Computed values

formula & space group & functional & lightness in the CIE L*a*b* color space & CIELAB red-green coordinate a* & CIELAB yellow-blue coordinate b* & C*$_{ab}$ \\
\hline
Ag1 Ga2 In2 & P4/mbm & DFT (r2SCAN) & 93 & 0.00 & 0.00 & 0.00 \\
GdBi & Fm-3m & r2SCAN+rVV10 & 70 & 2 & 0.00 & 3 \\
Cu2 Pd1 & C2/m & DFT (r2SCAN) & 83 & 1 & 5 & 6 \\
Ca1 Cd2 In1 & Cmcm & DFT (r2SCAN) & 85 & -1 & -1 & 2 \\